First-principles data

cubic BaCaPb (F-43m)
functional: DFT-HSE06
volume: 44.1 Å³/atom